DFT results

Crystal & Space group & Functional & Result \\
\hline
B$_{3}$N$_{4}$Sb & Cm & DFT (PBEsol) & cell volume (16 atoms) 156.2 Å³ \\
Al$_{2}$Ga$_{3}$N$_{2}$Sb$_{3}$ & Cm & DFT (PBEsol) & unit cell volume 398.0 Å³; number of atoms in the cell 20 \\
AgCa$_{4}$CuP$_{4}$Pd$_{2}$ & Imm2 & DFT (PBEsol) & unit cell volume (Z = 2) 463.8 Å³ \\
B2 CoTi & - & r2SCAN+rVV10 & volume of the conventional unit cell 26.44 Å³; number of formula units Z 1 \\
Ag$_{3}$Y$_{2}$ & I4/mmm & r2SCAN+D3(BJ)-ATM+SOC & cell volume V (10 atoms) 220.1 Å³ \\
Al$_{7}$Au$_{2}$Y$_{3}$ & R$\bar{3}$m & DFT (PBEsol) & volume of the unit cell (hexagonal axes) 682.2 Å³; number of formula units Z 3 \\
In$_{2}$NiY$_{5}$ & Pbam & DFT (r2SCAN) & conventional cell volume 428.8 Å³; number of formula units Z 2; volume per atom 26.80 Å³ \\
Hg6SSeTe4 & P3m1 & Stillinger-Weber (force field) & unit cell volume 373.6 Å³; number of formula units Z 1 \\